Task: estimate the r²SCAN result for LaNiBi(101̄2) (space group P6₃/mmc, #194).
Answer: dissociative adsorption barrier of gas-phase NH₃ (r2SCAN) 0.00 eV, r2SCAN E_act for NH₃_ads dissociation 0.72 eV, r²SCAN transition state energy for dissociative chemisorption of NH₃ -0.16 eV and adsorption energy of intact NH₃ (r²SCAN) -0.88 eV